DFT results

InGa₆Sb₇ (#160) by PET-OMat-S (machine-learned potential) => elastic stiffness c44 23.50 GPa, polycrystalline Poisson's ratio ν (Hill average) 0.244, theoretical Vickers hardness (Hv, empirical model) 3.910 GPa, longitudinal wave speed cL in a polycrystal 3.796 km/s, polycrystalline transverse sound velocity 2.208 km/s, elastic Debye temperature θD 232.3 K
In₂Ga₂STe₃ (#156) by PET-OMAD-S+D3(BJ) (machine-learned potential) => elastic stiffness c44 12.82 GPa, polycrystalline Poisson's ratio ν (Hill average) 0.277